Simulation summary

PBE run on AgLiClBr (space group P3m1) finished: cell volume = 105.7 Å³, number of formula units Z = 1
PBE run on Sr2TiSnO6 (space group P4/mbm) finished: cell volume (Z = 2) = 259.3 Å³
r2SCAN+SOC run on trigonal Nb₅WC₃ (space group No. 156) finished: cell volume (9 atoms) = 124.3 Å³
r2SCAN run on MnW23N48 (space group C222) finished: cell volume (Z = 2) = 2952 Å³